At the DFT-r2SCAN level, tetragonal RuRh2Pt (space group #139) shows a resistivity from phonons at 300 K (in the basal plane) of 7.452 μΩ cm, a resistivity from phonons at 300 K (along c) of 11.04 μΩ cm, an electron-phonon coupling constant λ of 0.421 and an electrons' mean free path at 300 K of 6.247 nm.
At the DFT-PBEsol level, TiW2 (space group P-3m1) shows a resistivity from phonons at 300 K (in the basal plane) of 13.91 μΩ cm, a resistivity from phonons at 300 K (along c) of 15.06 μΩ cm, an electron-phonon coupling constant λ of 0.456 and an electrons' mean free path at 300 K of 5.385 nm.
According to DFT-PBEsol, tetragonal Ti3Mo2Ni (space group #123) (on the lattice of Ti3Mo2Al) has a resistivity from phonons at 300 K (in the basal plane) of 33.63 μΩ cm, a resistivity from phonons at 300 K (along c) of 57.78 μΩ cm, an electron-phonon coupling constant λ of 0.870 and an electrons' mean free path at 300 K of 2.329 nm.